Computed values

Formula  Symmetry  Functional  Result
Mn2Ir9Zn  P4/mmm, no. 123  DFT-r2SCAN  volume 14.0 Å³ per atom
Hf3InCN  P-3m1  DFT-r2SCAN  resistivity times mean free path along worst axis 105 ×10⁻¹⁶ Ω m²